Simulation summary

AuRb5Sn4 in Cc; r2SCAN; net magnetic moment: 0.00 μB per formula unit
EuReO4 in Cmcm; r2SCAN; magnetic moment per formula unit: 0.00 μB
GdS3Sc in Pnma; vdW-DF2 (remark: in its own antiferromagnetic order); total magnetic moment: 0.00 μB per formula unit
Al4Fe5Ga in P4/mmm; PBEsol (remark: other calculations of this phase find no net moment); net moment: 3.49 μB per formula unit
Ag16GaIn15S16Se16 in C2; HSEsol; net moment per formula unit: 0.00 μB
AlBO6Sc2 in C2/m; r2SCAN; total magnetic moment: 0.00 μB per formula unit
Fe2Ta in Fd-3m; r2SCAN; net moment: 3.77 μB/formula unit
Ba3Mn2O8 in R-3m; PBEsol+SOC (remark: other calculations of this phase find no net moment); total magnetic moment: 4.00 μB per formula unit
CoMo5Nb6 in Immm; r2SCAN; total spin moment: 0.00 μB/formula unit
Fr2Mo2O7 in P-1; r2SCAN; total spin moment per formula unit: 0.00 μB
CaO6SnTi2 in Pmc21; r2SCAN+rVV10; net magnetic moment: 0.00 μB/formula unit
F7GaPb in P21/c; r2SCAN+rVV10; net magnetic moment per formula unit: 0.00 μB